| compound | space group | method | remark | result |
|---|---|---|---|---|
| ScGaZnO4 | R3m | GGA-PBE | - | cell volume V (hexagonal axes) 245.8 Å³; number of atoms in the cell 21 |
| Rb₂GeS₃ | C2/m | HSE | - | unit cell volume (24 atoms) 763.9 Å³; volume per atom 31.83 Å³ |
| Li₂NbOsN₆ | R3̄ | GGA-PBEsol | - | unit cell volume (hexagonal axes, Z = 3) 350.0 Å³ |
| WSeTe | P6₃mc | LDA | - | unit cell volume 130.4 Å³; number of atoms in the cell 6 |
| half-Heusler TaFeSb | F-43m | GGA-PBEsol | - | volume of the unit cell 204.2 Å³; number of atoms in the cell 12; volume per atom 17.01 Å³ |
| tetradymite-type Bi₂Te₂Se | - | r²SCAN+rVV10 | - | volume of the conventional unit cell (hexagonal axes, Z = 3) 495.9 Å³ |
| NaLaHfZrO₆ | I4̄ | MACE-MPA-0 (machine-learned potential) | - | unit cell volume (20 atoms) 274.3 Å³; volume per atom 13.71 Å³ |
| La₃Mg₄Ag₂ | P6̄2m | GGA-PBE | - | unit cell volume (Z = 1) 246.4 Å³ |
| BiCuOSe | P4/nmm | r²SCAN | - | unit cell volume 138.6 Å³; number of formula units Z 2 |
| CuSbS₂ | Pnma | GGA-PBE | - | unit cell volume (Z = 4) 377.8 Å³; volume per atom 23.61 Å³ |
| ScAu₄Al | F4̄3m | WC | - | cell volume (Z = 4) 451.5 Å³ |
| Rb₂SiSeS₂ | C2/m | r²SCAN+rVV10 | - | volume of the conventional unit cell 733.0 Å³; number of atoms in the cell 24 |
| Ga₂AlSb₃ | C222₁ | GGA-PBEsol | - | cell volume (24 atoms) 690.0 Å³ |
| LaBiIn2O6 | Pmn21 | HSE | - | unit-cell volume 277.1 Å³; number of atoms in the cell 20 |
| P₄Se₃ | Pnma | PET-OMat-S+D3(BJ) (machine-learned potential) | - | unit cell volume 688.9 Å³; number of formula units Z 4 |
| RbSnS₃ | P1̄ | r²SCAN+rVV10 | - | unit-cell volume 280.5 Å³; number of atoms in the cell 10 |
| Ce₃SbN | P6₃/mmc | r²SCAN | - | unit-cell volume (10 atoms) 240.6 Å³; volume per atom 24.06 Å³ |
| SrSnO3 | C2/m | vdW-DF | - | unit cell volume (20 atoms) 326.7 Å³; volume per atom 16.34 Å³ |
| Sc₄ZrZn₅ | P4/mmm | HSE12s | - | unit cell volume (10 atoms) 189.6 Å³ |
| Cd₄ZnS₅ | R3m | HSE | - | unit cell volume (hexagonal axes, 30 atoms) 730.7 Å³; volume per atom 24.36 Å³ |
| corundum-type Cr₂O₃ | - | rigid-ion Morse (force field) | not the ground state | volume of the conventional unit cell (hexagonal axes, 30 atoms) 294.5 Å³; volume per atom 9.818 Å³ |
| BeGaSiN₃ | Cc | HSE | - | conventional cell volume (Z = 4) 221.5 Å³ |
| Ag2CdSnTe4 | I-42m | r²SCAN+rVV10 | - | unit cell volume 532.6 Å³; number of formula units Z 2; volume per atom 33.29 Å³ |
| ZrAuGa | F4̄3m | HSE | - | conventional cell volume (Z = 4) 245.2 Å³ |
| Sn₅C₄Ge | I4̄m2 | r²SCAN | - | unit cell volume 364.1 Å³; number of formula units Z 2 |
| Mg₂Sc₂Cd₃Zn | P4̄m2 | HSE12s | - | conventional cell volume 164.9 Å³; number of formula units Z 1 |
| KNb₂(CN)₆ | Amm2 | r²SCAN | - | cell volume 738.0 Å³; number of atoms in the cell 30 |
| GaAl₃As₄ | P3m1 | GFN1-xTB (tight binding) | - | unit cell volume 177.8 Å³; number of atoms in the cell 8 |
| R-MnO₂ | - | GGA-PBE | not the ground state | cell volume (Z = 4) 123.3 Å³; volume per atom 10.28 Å³ |
| Hf₅Hg | P4/mmm | r²SCAN | - | unit-cell volume (Z = 1) 131.6 Å³ |
| La₈AsP₂NS₃ | C2/m | GAM | - | unit cell volume 857.1 Å³; number of atoms in the cell 30 |
| MgHgCd2S4 | I-42m | r²SCAN | - | conventional cell volume 395.8 Å³; number of formula units Z 2 |